MnI2O6 (P21, No. 4)
functional: r2SCAN
Mn 3d orbital occupancy per atom: 5.1
VBM-referenced center of mass of the occupied Mn 3d partial DOS: -1.72 eV
I 5p orbital occupancy per atom: 2.1
VBM-referenced center of mass of the occupied I 5p partial DOS: -6.67 eV
O 2p orbital occupancy per atom: 4.9
VBM-referenced center of mass of the occupied O 2p partial DOS: -4.10 eV

Ag4BC (P4/mmm)
functional: PBEsol
V/N: 14.1 Å^3/atom

Ba3OsN3 (barium osmium nitride) (P63/m, No. 176)
functional: r2SCAN
remark: With all its spins parallel, the crystal lies 52 meV per spin above this order in r2SCAN, which is far more than in the model. So its spins don't follow the model, and none of these values can be relied on
site-averaged Os spin moment (incl. induced contributions): 1.8 μ_B

Ta2W2Ru intermetallic (I4/mmm, No. 139)
functional: r2SCAN
Ta 5d orbital occupancy per atom: 3.8
barycentre of the filled part of the Ta 5d band referenced to the Fermi energy: -3.37 eV
W 5d orbital occupancy per atom: 5.0
barycentre of the filled part of the W 5d band referenced to the Fermi energy: -3.12 eV
Ru 4d orbital occupancy per atom: 7.3
barycentre of the filled part of the Ru 4d band referenced to the Fermi energy: -3.70 eV

VNiAl2 intermetallic (P4/mmm, No. 123)
functional: r2SCAN
V-site Vzz: -0.66 ×10²¹ V/m²
ηQ(V): 0.00
absolute value of the nuclear quadrupole coupling constant of vanadium: 0.829 MHz
position of the highest-frequency peak in the vanadium NQR spectrum: 0.178 MHz
Ni-site Vzz: 3.18 ×10²¹ V/m²
ηQ(Ni): 0.00

Au6PbBi intermetallic (Pmm2, No. 25)
functional: HSE06
bulk modulus B: 86 GPa

Li2NiMnP2O8 (P21/m, No. 11)
functional: r2SCAN+U
V/N: 10.3 Å^3/atom

Sr2LiNS (P4/mmm, No. 123)
functional: PBEsol+D3
single-crystal elastic constant C44: 28.55 GPa
VRH Poisson's ratio: 0.216
longitudinal sound velocity vl (polycrystalline): 5.651 km s⁻¹
transverse sound velocity vt of the polycrystalline aggregate: 3.400 km s⁻¹
Debye temperature derived from elastic moduli: 413.4 K